formula, symmetry, system, functional, remark, result, expt.
RbCoMoCl6, C2, -, r2SCAN+U+rVV10, -, avg. Bader charge (Rb) 0.89 e; avg. Bader charge (Co) 1.28 e; avg. Bader charge (Mo) 1.76 e; avg. Bader charge (Cl) -0.66 e, -
MgFe2, P63/mmc, -, r2SCAN, -, net magnetization 1.33 T; spin polarization ratio at the Fermi level -21 %, -
Pd6GaGe, P4/mmm, -, r2SCAN, -, V/N 14.7 Å3/atom, -
Nb10Si7(0001) surface, P-31m, "top layer Nb2Si, then 3 Si", r2SCAN, -, vacuum work function 3.64 eV, -
PbB2O3F2, P31m, -, r2SCAN, -, ferroelectric switching barrier (upper bound) 127 meV atom⁻¹; potential-well depth of the polar phase (upper limit) 127 meV atom⁻¹; ideal polarisation reversal field (upper limit) 39.3 MV/cm; E_nonpolar − E_polar 127 meV atom⁻¹, -
La3Si, Pnma, -, r2SCAN, -, density 5.61 g/cm3; formation energy with respect to competing phases 1 meV atom⁻¹; E_coh per atom 4.56 eV atom⁻¹; DOS at E_F 0.62 per eV per atom, -
CeLu3Ru3, R3m, -, r2SCAN, -, avg. Bader charge (Ce) 0.91 e; avg. Bader charge (Lu) 1.36 e; avg. Bader charge (Ru) -1.66 e, -
C6H3KN2O4, Cc, p-type carriers, HSE06 with spin–orbit coupling, "The holes are so heavy that they may hop rather than move in bands, which the calculation assumes", thermoelectric power at room temperature and a carrier density of 1e+18 cm⁻³ 739 μV/K; thermoelectric power at room temperature and a carrier density of 1e+19 cm⁻³ 541 μV/K; thermoelectric power at room temperature and a carrier density of 1e+20 cm⁻³ 343 μV/K; thermoelectric power at room temperature and a carrier density of 1e+21 cm⁻³ 146 μV/K, -
Ag2BeSiSe4, I-4, "Se on Si's site, in the growth that favours it most", r2SCAN with HSE06 band edges, further charges may be stable, "formation energy (charge +2, Fermi level at VBM) 1.74 eV; formation energy (charge 0, Fermi level at VBM) 1.56 eV; formation energy (charge -1, Fermi level at VBM) 3.06 eV; formation energy (charge -2, Fermi level at VBM) 4.71 eV; formation energy (charge -3, Fermi level at VBM) 7.27 eV; formation energy (charge -4, Fermi level at VBM) 9.70 eV", -
LaRu2B2, Fddd, -, r2SCAN, -, intrinsic resistivity at 300 K 57.0 micro-ohm cm, -
BaPt, P63/mmc, -, HSE06 with spin-orbit coupling, -, "energy gap E_g from HSE06 with spin-orbit interaction 0.00 eV; signed inversion gap at the HSE06 level (positive if normal, negative if inverted) -1.14 eV; HSE06 topological band gap 0.00 eV", -
GaB2N2P, I-4m2, at 6 GPa, PET-OMat-S (machine-learned potential), -, V/N 9.5 Å3/atom, -
NaTl3Cu4Te2O12, C2/m, -, r2SCAN+U, -, Cu quadrupolar coupling constant C_Q (absolute value) 76.9 MHz; highest Cu NQR frequency 38.7 MHz; principal EFG component V_zz at the Te site -4.44 ×10²¹ V/m²; EFG asymmetry parameter η at the Te site 0.58, -
LiHf3N4, I4/mmm, (100) surface, r2SCAN, -, surface energy γ 1.38 J m-2, -
Ag2Sn2Te3, P21/c, -, r2SCAN+rVV10, -, avg. Bader charge (Ag) 0.13 e; avg. Bader charge (Sn) 0.66 e; avg. Bader charge (Te) -0.52 e, -
Ca2Ir4Ga3Al, P-4m2, "neutral Ga vacancy (4-fold site), 30-atom cell", optB88-vdW, -, D(E) averaged from about 0.4 eV below to about 0.4 eV above E_F 0.482 states/eV per atom, -
Y4Hf3O12(0 1 -1) surface, P-1, "top layer 2 O, then O, from the bulk band edges", r2SCAN, -, surface electron affinity χ 1.75 eV, -
wurtzite mercuric selenide, -, -, r2SCAN+rVV10, -, calculated E_g (with SOC) 0.00 eV, HgSe (F-43m): band gap 0.0 eV (zero-gap material)
grumiplucite (Bi2HgS4), -, -, r2SCAN with spin–orbit coupling, "The undoped crystal's own electrons and holes change the coefficient by 10 μV/K or more up to 10¹⁸ per cm³ at 900 K, and the second set's often at heavier doping and lower temperature too. Those values hang on the gap, and on giving electrons and holes the same relaxation time. r2SCAN usually makes a gap too narrow. HSE06 gives these bands a gap of 1.35 eV", intrinsic S(600 K) along the σ_max axis -388 μV/K; intrinsic S(900 K) along the σ_max axis -357 μV/K; intrinsic Seebeck coefficient along the second most conductive axis at 600 K -777 μV/K; intrinsic Seebeck coefficient along the second most conductive axis at 900 K -497 μV/K; intrinsic Seebeck coefficient along the least conductive principal axis at 600 K 122 μV/K, -
BaHo2PdO5, P4/mbm, "(110) surface, ending in half a plane of Ba2O2 over Ho, from the bulk band edges", r2SCAN, 4f levels left out, surface electron affinity χ 0.82 eV, -
tetragonal double perovskite Sr2CdWO6, -, at 6 GPa, r2SCAN, -, unit-cell parameter a 5.631 Å; length of lattice vector c 8.259 Å; density 7.196 g/cm3; average nearest-neighbor distance 2.063 Å; average of the 12 shortest interatomic distances from the Sr site 2.872 Å, -
Cr3IrN(1 1 1) surface, Pm-3m, "top layer half a layer of N, then Cr3Ir", r2SCAN, -, mean of the two principal surface stresses (tension positive) 0.4 N/m, -
C24H20N6O2, P-1, -, r2SCAN+rVV10, -, n(N 2p) per atom summed over filled states 3.4; band center ε_2p − E_VBM of occupied N states -4.22 eV, -
Na2HCl, P4/mmm, -, r2SCAN, -, median energy of optical transitions 8.275 eV, -
α-mercuric sulfide, -, "temperature: 900, bands: hse06, carriers: electrons, doping: 19", strained cells' stresses (r2SCAN+rVV10), -, longitudinal elastic constant supplied to AMSET 44 GPa, -
Zr3Ni4Bi2Sb2, I-42m, -, HSE06 with spin–orbit coupling, -, undoped conductivity σ divided by scattering time τ at room temperature 2.5e-05 ×10¹⁸ per Ω m s; undoped conductivity σ divided by scattering time τ at 600 K 0.024 ×10¹⁸ per Ω m s; undoped conductivity σ divided by scattering time τ at 900 K 0.30 ×10¹⁸ per Ω m s, -
CaPtGa, P63/mmc, -, r2SCAN, -, wavelength of the dip in reflectivity 600 nm; reflectance at the dip 53 %, -
Sc2BiSbTe6, Pm, "sheet, 1 layer", rev-vdW-DF2, doubtful, surface electron affinity χ 4.78 eV, -
BaBi2B4O10, P21/c, -, r2SCAN, -, single-crystal elastic constant C11 237 GPa; single-crystal elastic constant C12 67.6 GPa; single-crystal elastic constant C13 53.1 GPa; single-crystal elastic constant C22 186 GPa; single-crystal elastic constant C23 33.6 GPa; single-crystal elastic constant C33 96.5 GPa, -
Ba3BiFe2O8, P-3m1, -, r2SCAN+U shifted to the HSE06 gap, -, refractive index in the long-wavelength limit 2.33; clamped-ion dielectric permittivity ε(∞) 5.41; index of refraction at 589 nm 2.60; long-wavelength birefringence 0.162; birefringence at 589 nm 0.059; direct absorption edge (α = 1 μm⁻¹) 1.74 eV, -
CrFe12Ge3, Pm-3m, -, r2SCAN, -, R(450 nm) 53 %; R(550 nm) 65 %; R(633 nm) 68 %; R(650 nm) 67 %, -
Na4Cr3UO14, P-1, -, r2SCAN, -, G 15.8 GPa; E-modulus 40.6 GPa; Poisson ratio 0.28; density 3.73 g/cm3; B 29.8 GPa; universal anisotropy factor A_U 1.1, -